{"compound": "3C-carborundum", "space_group": "F-43m", "system": "Si-site vacancy adjacent to a B dopant on a C site", "method": "DFT (r2SCAN)", "remark": "B_C–v_Si(+1) can rearrange into a lower defect; v_Si can rearrange into a lower defect", "pairing energy (B(C)^+ + V(Si)^0 ⇌ (B(C)–V(Si))^+, isolated defects minus complex) [eV]": 1.67}
{"compound": "tetragonal AgAl3As2Se2", "space_group": "P-4m2", "system": "As-site vacancy, at the allowed chemical potentials that minimize its formation energy", "method": "r2SCAN with HSE06 band edges", "remark": "further charges may be stable", "formation energy at the VBM for charge state +1 [eV]": 3.27, "formation energy at the VBM for charge state 0 [eV]": 4.60, "formation energy at the VBM for charge state -1 [eV]": 5.50, "formation energy at the VBM for charge state -2 [eV]": 7.60, "formation energy at the VBM for charge state -3 [eV]": 9.51}
{"compound": "monoclinic Cs2Mg2KTlTe4", "space_group": "Cm", "method": "EV93", "electron effective mass [m₀]": 0.46}
{"compound": "monoclinic Na2CeMnSe4", "space_group": "P2/m", "method": "DFT (r2SCAN)", "average QTAIM atomic volume of Na [Å³]": 9.7, "average QTAIM atomic volume of Ce [Å³]": 19.2, "average QTAIM atomic volume of Mn [Å³]": 13.2, "average QTAIM atomic volume of Se [Å³]": 36.2}